DFT results

Task: estimate the DFT-LDA result for VGe₂ in I4/mmm, No. 139.
Answer: conventional cell volume (Z = 2) 83.65 Å³

Q: What does GGA-PBEsol give for Ga₂AlIn₄P₇ in Imm2, No. 44?
A: The conventional cell volume is 644.7 Å³, the number of atoms in the cell is 28 and the volume per atom is 23.03 Å³.

Task: estimate the DFT-LDA result for PbGe₂SSe₂ in Imm2, No. 44.
Answer: conventional cell volume (Z = 2) 271.1 Å³

Q: What does SevenNet-0 (machine-learned potential) give for CrBr₂ in P4₂/mnm, No. 136?
A: The conventional cell volume is 178.4 Å³ and the number of atoms in the cell is 6.

Task: estimate the GGA-PBE result for AlWN₂ in P3̄m1, No. 164.
Answer: conventional cell volume 37.44 Å³, number of formula units Z 1 and volume per atom 9.361 Å³

Task: estimate the GGA-PBEsol result for Cu₆GaSn in P6̄m2, No. 187.
Answer: conventional cell volume (Z = 1) 103.8 Å³

Task: estimate the DFT-LDA result for Ga₅AlSb₃As₃ in P3m1, No. 156.
Answer: conventional cell volume 301.3 Å³ and number of formula units Z 1

Q: What does r²SCAN give for LiHgI₃ in C2/m, No. 12?
A: The conventional cell volume is 728.5 Å³ and the number of formula units Z is 4.

Task: estimate the r²SCAN result for CaNiSb2 in P4/nmm.
Answer: conventional cell volume 187.3 Å³ and number of atoms in the cell 8

Q: What does HSE give for NbNi4Al in F-43m?
A: The conventional cell volume is 291.1 Å³ and the number of formula units Z is 4.

Q: What does B3LYP give for In₂AlGaP₂Sb₂ in Pm, No. 6?
A: The conventional cell volume is 226.6 Å³ and the number of formula units Z is 1.

Q: What does HSEsol give for Sc₅Si₃ in P6₃/mcm, No. 193?
A: The conventional cell volume is 305.6 Å³ and the number of formula units Z is 2.